orthorhombic VCu₂CsS₄ in #40 by PET-OMAD-S+D3(BJ) (machine-learned potential) → heat of formation -0.91 eV atom⁻¹
MgV2S6 in C2/m by r2SCAN (remark: doubtful) → static k value 17.3
tetragonal MnBaS₂ in #129 by r²SCAN+rVV10 (remark: has imaginary modes) → phonon ω_min (imaginary modes negative) -18 1/cm, maximum phonon frequency 364 1/cm, highest LO phonon frequency at Γ 363 1/cm
orthorhombic Ni₆Ca₃P₅ in #59 by r2SCAN → Fermi-level density of states 0.62 per eV per atom